Simulation summary

Q: What does r2SCAN+rVV10 give for Nd2Pd3Sb4 [Pcca, #54] (remark: 4f moments left out)?
A: The magnetic moment per formula unit is 0.00 μB.

Q: What does r²SCAN give for LiCaFeN2 [P21/c]?
A: The magnetic moment per formula unit is 0.00 μB.

Q: What does r2SCAN+U give for wurtzite manganese(II) oxide?
A: The magnetic moment per formula unit is 0.00 μB.

Q: What does r2SCAN+rVV10 give for VS3 [P21/m]?
A: The magnetic moment per formula unit is 0.00 μB.

Q: What does r2SCAN+rVV10 give for CsInSb2 [C2/m, #12]?
A: The magnetic moment per formula unit is 0.00 μB.

Q: What does r²SCAN give for calcium ferrate(VI) (CaFeO4) [I4_1/amd, #141]?
A: The magnetic moment per formula unit is 0.00 μB.

Q: What does r2SCAN+rVV10 give for Er3O2F5 [Pnma, #62] (remark: 4f moments left out)?
A: The magnetic moment per formula unit is 0.00 μB.

Task: estimate the r²SCAN result for V6MnRh [Amm2, #38].
Answer: magnetic moment per formula unit 0.22 μB

Task: estimate the MS-PBEl result for UFeAs2 [P4/nmm] (remark: other calculations of this phase find no net moment).
Answer: magnetic moment per formula unit 0.67 μB

Task: estimate the HSE result for CeAgPb [P6_3mc, #186] (remark: other calculations of this phase find no net moment).
Answer: magnetic moment per formula unit 1.02 μB

Q: What does r²SCAN give for MgZnPo2 [P-4m2]?
A: The magnetic moment per formula unit is 0.00 μB.

Task: estimate the r2SCAN+rVV10 result for In2TeSe [P-3m1].
Answer: magnetic moment per formula unit 0.00 μB

Q: What does r²SCAN give for PrPdAl [P-62m, #189] (remark: 4f moments left out)?
A: The magnetic moment per formula unit is 0.00 μB.

Task: estimate the HSE result for NaAg3Ta12O32 [P222, #16].
Answer: magnetic moment per formula unit 0.00 μB

Q: What does r²SCAN give for KNaSiF6 [F-43m]?
A: The magnetic moment per formula unit is 0.00 μB.

Task: estimate the r2SCANh result for CsNaCu6S4 [P1, #1].
Answer: magnetic moment per formula unit 0.00 μB

Q: What does HSE give for CrNbN2 [Fd-3m] (remark: another spin order may be lower)?
A: The magnetic moment per formula unit is 2.65 μB.

Task: estimate the r2SCAN+rVV10 result for Hg2NpO4 [P-1, #2].
Answer: magnetic moment per formula unit 0.00 μB

Task: estimate the r²SCAN result for Ag2MnSbS4 [I-42m, #121] (remark: another spin order may be lower).
Answer: magnetic moment per formula unit 4.11 μB

Task: estimate the r2SCAN+D4 result for AsPSe3 [P2_1/c, #14].
Answer: magnetic moment per formula unit 0.00 μB

Task: estimate the PBEsol+SOC result for Co2NiIn2 [R3m, #160] (remark: another spin order may be lower).
Answer: magnetic moment per formula unit 2.86 μB

Task: estimate the r2SCAN+D4 result for K2BaO2 [R-3m, #166].
Answer: magnetic moment per formula unit 0.00 μB

Task: estimate the GGA-PBEsol result for Y2CuS2Te2O14 [P-1, #2] (remark: other calculations of this phase find no net moment).
Answer: magnetic moment per formula unit 1.00 μB

Q: What does r²SCAN give for Nb5Sn3Ge [P6_3/mcm, #193]?
A: The magnetic moment per formula unit is 0.00 μB.

Q: What does GGA-PBE give for HfZrV2S8 [C2/m] (remark: another spin order may be lower)?
A: The magnetic moment per formula unit is 1.98 μB.

Q: What does r²SCAN give for ReAlSi [P4/nmm, #129]?
A: The magnetic moment per formula unit is 0.00 μB.

Q: What does r²SCAN give for CdMn2O4 [I41/amd]?
A: The magnetic moment per formula unit is 0.00 μB.

Q: What does r²SCAN give for CaGeF6 [R-3, #148]?
A: The magnetic moment per formula unit is 0.00 μB.

Q: What does OFR2 give for VB2F8 [C2/m, #12]?
A: The magnetic moment per formula unit is 3.00 μB.

Task: estimate the r²SCAN result for Ca2AgSi3 [Fmmm, #69].
Answer: magnetic moment per formula unit 0.00 μB

Q: What does r²SCAN give for NaPtGe [P2_13, #198]?
A: The magnetic moment per formula unit is 0.00 μB.

Q: What does r²SCAN give for Zn35FeO36 [P3m1, #156]?
A: The magnetic moment per formula unit is 4.51 μB.